LiMoRuGa in F-43m by r2SCAN → hull distance 0.0 meV per atom, E_coh 4.35 eV per atom, DOS at E_F 0.05 per eV per atom, bare Sommerfeld coefficient 0.52 mJ/(mol K²), D_calc 8.40 g/cm3
In3Pt2Sc2Ge in Cm, no. 8 by r2SCAN → hull distance 84 meV per atom, E_coh 4.57 eV per atom, DOS at E_F 0.25 per eV per atom, bare Sommerfeld coefficient 4.64 mJ/(mol K²), D_calc 9.47 g/cm3, formation energy E_f calculated with spin–orbit coupling (SOC) -0.749 eV per atom
CrCu2Te4 in P-42m, no. 111 by r2SCAN+rVV10 → hull distance 196 meV per atom, E_coh 3.18 eV per atom, DOS at E_F 0.45 per eV per atom, bare Sommerfeld coefficient 7.42 mJ/(mol K²), D_calc 6.21 g/cm3, formation energy E_f calculated with spin–orbit coupling (SOC) -0.029 eV per atom
Al2NiV in P4/mmm, no. 123 by r2SCAN → hull distance 89 meV per atom, E_coh 4.55 eV per atom, DOS at E_F 0.49 per eV per atom, bare Sommerfeld coefficient 4.68 mJ/(mol K²), D_calc 5.12 g/cm3
ZnPd2NiSc4 in R-3m, no. 166 by r2SCAN → hull distance 20 meV per atom, E_coh 4.46 eV per atom, DOS at E_F 0.73 per eV per atom, bare Sommerfeld coefficient 13.76 mJ/(mol K²), D_calc 6.13 g/cm3
Al2Ag4Y3 in C2/m, no. 12 by r2SCAN → hull distance 43 meV per atom, E_coh 3.82 eV per atom, DOS at E_F 0.58 per eV per atom, bare Sommerfeld coefficient 12.33 mJ/(mol K²), D_calc 6.38 g/cm3
RhNi8Te8 in Fm-3m, no. 225 by r2SCAN → hull distance 6 meV per atom, E_coh 3.80 eV per atom, DOS at E_F 0.87 per eV per atom, bare Sommerfeld coefficient 34.7 mJ/(mol K²), D_calc 7.58 g/cm3, formation energy E_f calculated with spin–orbit coupling (SOC) -0.211 eV per atom
LuY3S4 in C2/m by r2SCAN → hull distance 2 meV per atom, E_coh 5.78 eV per atom, DOS at E_F 0.44 per eV per atom, bare Sommerfeld coefficient 8.24 mJ/(mol K²), D_calc 5.73 g/cm3
NiCu2Te3 in P2_1/m, no. 11 by r2SCAN+rVV10 → hull distance 79 meV per atom, E_coh 3.52 eV per atom, DOS at E_F 0.65 per eV per atom, bare Sommerfeld coefficient 9.24 mJ/(mol K²), D_calc 7.33 g/cm3, formation energy E_f calculated with spin–orbit coupling (SOC) -0.074 eV per atom
As5Se8 in F-43m, no. 216 by r2SCAN+rVV10 → hull distance 92 meV per atom, E_coh 2.88 eV per atom, DOS at E_F 0.28 per eV per atom, bare Sommerfeld coefficient 8.6 mJ/(mol K²), D_calc 4.99 g/cm3
CaAu2Zn2Ga in P-3m1 by r2SCAN → hull distance 89 meV per atom, E_coh 2.87 eV per atom, DOS at E_F 0.32 per eV per atom, bare Sommerfeld coefficient 4.56 mJ/(mol K²), D_calc 9.21 g/cm3, formation energy E_f calculated with spin–orbit coupling (SOC) -0.432 eV per atom
V3CSe3 in P2_1/m, no. 11 by r2SCAN → hull distance 157 meV per atom, E_coh 4.93 eV per atom, DOS at E_F 0.28 per eV per atom, bare Sommerfeld coefficient 4.62 mJ/(mol K²), D_calc 5.76 g/cm3
Cu4Pd4Mn in I4/mmm, no. 139 by r2SCAN → hull distance 42 meV per atom, E_coh 4.10 eV per atom, DOS at E_F 0.32 per eV per atom, bare Sommerfeld coefficient 6.84 mJ/(mol K²), D_calc 10.12 g/cm3
Sr2ZnBi2 in Ibam by r2SCAN+rVV10 → hull distance 0.0 meV per atom, E_coh 2.99 eV per atom, DOS at E_F 0.03 per eV per atom, bare Sommerfeld coefficient 0.30 mJ/(mol K²), D_calc 6.60 g/cm3, formation energy E_f calculated with spin–orbit coupling (SOC) -0.841 eV per atom
ZnIr5Y6 in Immm, no. 71 by r2SCAN → hull distance 49 meV per atom, E_coh 5.95 eV per atom, DOS at E_F 0.46 per eV per atom, bare Sommerfeld coefficient 13.0 mJ/(mol K²), D_calc 10.65 g/cm3, formation energy E_f calculated with spin–orbit coupling (SOC) -0.783 eV per atom
Co2FeTi in P4/mmm, no. 123 by r2SCAN → hull distance 57 meV per atom, E_coh 4.96 eV per atom, DOS at E_F 0.58 per eV per atom, bare Sommerfeld coefficient 5.44 mJ/(mol K²), D_calc 7.47 g/cm3